non-crystalline Si0.3B0.42N0.19O0.09 (2.638 g/cc) by r2SCAN+rVV10 (remark: a learned potential made the glass) => S_vib at T = 300 K 1.36 k_B per atom, zero-point energy (ZPE) 107 meV/atom
amorphous Mg39Al37Hf24 oxide by r2SCAN+rVV10 (remark: a learned potential made the glass) => S_vib at T = 300 K 1.95 k_B per atom, zero-point energy (ZPE) 78.3 meV/atom
non-crystalline Al0.57Si0.36Ca0.07O1.645 by r2SCAN+rVV10 (remark: a learned potential made the glass) => S_vib at T = 300 K 1.71 k_B per atom, zero-point energy (ZPE) 94.6 meV/atom
amorphous Zr36La26Si26Al12 oxide by r2SCAN+rVV10 (remark: a learned potential made the glass) => S_vib at T = 300 K 2.25 k_B per atom, zero-point energy (ZPE) 76.3 meV/atom
non-crystalline SiAlLaOxNy (Si:Al:La = 52:34:14, O:N = 90:10) by r2SCAN+rVV10 (remark: a learned potential made the glass) => S_vib at T = 300 K 1.82 k_B per atom, zero-point energy (ZPE) 94.2 meV/atom
a-Fe0.59W0.11Nb0.07P0.23 by DFT (r2SCAN) (remark: a learned potential made the glass) => S_vib at T = 300 K 3.50 k_B per atom, zero-point energy (ZPE) 39.3 meV/atom
non-crystalline Ta0.31Hf0.28Ti0.21Ge0.2O2.155 by r2SCAN+rVV10 (remark: a learned potential made the glass) => S_vib at T = 300 K 2.33 k_B per atom, zero-point energy (ZPE) 73.1 meV/atom
non-crystalline AlSiOxNy (Al:Si = 55:45, O:N = 71:29) by r2SCAN+rVV10 (remark: a learned potential made the glass) => S_vib at T = 300 K 1.50 k_B per atom, zero-point energy (ZPE) 99.6 meV/atom
non-crystalline Ta0.9Si0.1O2.45 by r2SCAN+rVV10 (remark: a learned potential made the glass) => S_vib at T = 300 K 2.39 k_B per atom, zero-point energy (ZPE) 74.7 meV/atom
non-crystalline Zr0.76Ta0.24O2.12 by r2SCAN+rVV10 (remark: a learned potential made the glass) => S_vib at T = 300 K 2.29 k_B per atom, zero-point energy (ZPE) 69.4 meV/atom
amorphous Fe56B24Y20 by DFT (r2SCAN) (remark: a learned potential made the glass) => S_vib at T = 300 K 3.31 k_B per atom, zero-point energy (ZPE) 47.1 meV/atom
non-crystalline AlLaOxNy (Al:La = 89:11, O:N = 57:43) by r2SCAN+rVV10 (remark: a learned potential made the glass) => S_vib at T = 300 K 1.70 k_B per atom, zero-point energy (ZPE) 88.1 meV/atom
non-crystalline Si0.64Al0.27Ti0.09O1.865 by r2SCAN+rVV10 (remark: a learned potential made the glass) => S_vib at T = 300 K 1.76 k_B per atom, zero-point energy (ZPE) 98.7 meV/atom
Hf-Al-La-Ti-O glass (cation ratio Hf:Al:La:Ti = 48:25:16:11) by r2SCAN+rVV10 (remark: a learned potential made the glass) => S_vib at T = 300 K 2.32 k_B per atom, zero-point energy (ZPE) 71.1 meV/atom
a-Co0.89P0.11 by DFT (r2SCAN) (remark: a learned potential made the glass; some cells are partly ordered) => S_vib at T = 300 K 3.50 k_B per atom, zero-point energy (ZPE) 38.1 meV/atom
non-crystalline SiMgOxNy (Si:Mg = 91:9, O:N = 18:82) by r2SCAN+rVV10 (remark: a learned potential made the glass) => S_vib at T = 300 K 1.30 k_B per atom, zero-point energy (ZPE) 108 meV/atom
amorphous Co80B13Hf7 by DFT (r2SCAN) (remark: a learned potential made the glass) => S_vib at T = 300 K 3.37 k_B per atom, zero-point energy (ZPE) 43.1 meV/atom
a-Fe0.56Ta0.1Si0.16P0.18 by DFT (r2SCAN) (remark: a learned potential made the glass) => S_vib at T = 300 K 3.27 k_B per atom, zero-point energy (ZPE) 42.6 meV/atom
non-crystalline Al0.4286O0.4286N0.1429 by r2SCAN+rVV10 (remark: a learned potential made the glass) => S_vib at T = 300 K 1.50 k_B per atom, zero-point energy (ZPE) 92.4 meV/atom
non-crystalline B0.6C0.4 (1.830 g/cc) by r2SCAN+rVV10 (remark: a learned potential made the glass) => S_vib at T = 300 K 0.930 k_B per atom, zero-point energy (ZPE) 129 meV/atom
non-crystalline In0.89Hf0.11O1.555 by r2SCAN+rVV10 (remark: a learned potential made the glass) => S_vib at T = 300 K 2.71 k_B per atom, zero-point energy (ZPE) 60.2 meV/atom
non-crystalline Ge0.5Te0.12Se0.38 by r2SCAN+rVV10 (remark: a learned potential made the glass) => S_vib at T = 300 K 4.96 k_B per atom, zero-point energy (ZPE) 25.2 meV/atom
non-crystalline La0.5Hf0.36Bi0.14O1.68 by r2SCAN+rVV10 (remark: a learned potential made the glass) => S_vib at T = 300 K 2.99 k_B per atom, zero-point energy (ZPE) 55.1 meV/atom
non-crystalline In0.43Sn0.32Al0.25O1.66 by r2SCAN+rVV10 (remark: a learned potential made the glass) => S_vib at T = 300 K 2.32 k_B per atom, zero-point energy (ZPE) 70.4 meV/atom
non-crystalline B0.58Si0.18Y0.18Zn0.06O1.56 by r2SCAN+rVV10 (remark: a learned potential made the glass) => S_vib at T = 300 K 1.76 k_B per atom, zero-point energy (ZPE) 109 meV/atom
amorphous Mo58N33Ti9 by DFT (r2SCAN) (remark: a learned potential made the glass; some cells are partly ordered) => S_vib at T = 300 K 2.85 k_B per atom, zero-point energy (ZPE) 54.8 meV/atom
non-crystalline HfScOxNy (Hf:Sc = 70:30, O:N = 50:50) by r2SCAN+rVV10 (remark: a learned potential made the glass) => S_vib at T = 300 K 2.42 k_B per atom, zero-point energy (ZPE) 67.9 meV/atom
non-crystalline Si0.48Se0.52 by r2SCAN+rVV10 (remark: a learned potential made the glass) => S_vib at T = 300 K 3.73 k_B per atom, zero-point energy (ZPE) 44.0 meV/atom
non-crystalline Ag0.1As0.17S0.73 by r2SCAN+rVV10 (remark: a learned potential made the glass) => S_vib at T = 300 K 4.17 k_B per atom, zero-point energy (ZPE) 37.8 meV/atom
non-crystalline As0.4Te0.33Se0.27 by r2SCAN+rVV10 (remark: a learned potential made the glass) => S_vib at T = 300 K 5.39 k_B per atom, zero-point energy (ZPE) 23.0 meV/atom
non-crystalline Si–B–H (46 at.% Si, 33 at.% B and 21 at.% H, 2.183 g/cc) by r2SCAN+rVV10 (remark: a learned potential made the glass) => S_vib at T = 300 K 1.54 k_B per atom, zero-point energy (ZPE) 120 meV/atom
non-crystalline AlSiOxNy (Al:Si = 70:30, O:N = 61:39) by r2SCAN+rVV10 (remark: a learned potential made the glass) => S_vib at T = 300 K 1.46 k_B per atom, zero-point energy (ZPE) 97.7 meV/atom